DFT results

Crystal, Symmetry, System, Functional, Remark, Surface electron affinity E_ea calculated with a semilocal XC functional [eV], Surface semilocal ionization energy [eV]
Mg2P2Se6, R-3, (0001)-oriented surface, r²SCAN+rVV10, -, 3.90, 6.27
BeHg3Te4, P-43m, (100)-oriented surface, r²SCAN+rVV10, -, 4.22, 4.90
TaFeSr2O6, C2/m, (11-1)-oriented surface, r²SCAN+rVV10, from the mean of two faces 2.4 eV apart; about 1.3 eV more on a face of like energy, 3.01, 4.87
ordered Cd0.25Zn0.75S, P-43m, (110)-oriented surface, r²SCAN+rVV10, -, 4.02, 6.31